Calculated properties

AgCsSe (P4/nmm, tetragonal) by r2SCAN+rVV10 -> unit cell volume (6 atoms) 178.7 Å³
Se3Sn2TeZn2 (Cm, monoclinic) by r²SCAN -> unit cell volume 453.9 Å³, number of formula units Z 2
Br6HPd (C2/m, monoclinic) by r2SCAN+D3(BJ) -> unit cell volume (16 atoms) 415.9 Å³, volume per atom 25.99 Å³
Si5Se6 (C2/m) by r²SCAN -> unit cell volume (Z = 2) 459.8 Å³, volume per atom 20.90 Å³
normal spinel Mg2O4Sn by AM05 -> unit cell volume 649.4 Å³, number of atoms in the cell 56
TaZn3 (P-6m2, hexagonal) by PBEsol -> unit cell volume 60.82 Å³, number of atoms in the cell 4
Al2Cu (I4/mmm, tetragonal) by PBEsol -> unit cell volume (6 atoms) 85.66 Å³
CuKO2 (Cmcm, orthorhombic) by r²SCAN -> unit cell volume 276.2 Å³, number of atoms in the cell 16
VWZr (Imma, orthorhombic) by PET-OMAD-S (machine-learned potential) -> unit cell volume (12 atoms) 204.4 Å³
Mg3O4Zn (P-6m2, hexagonal) by PBEsol -> unit cell volume 89.00 Å³, number of atoms in the cell 8
Sn5Ge3 (P1) by HISS+SOC -> unit cell volume 212.9 Å³, number of formula units Z 1
K4O5W (I4, tetragonal) by AM05 -> unit cell volume 363.7 Å³, number of atoms in the cell 20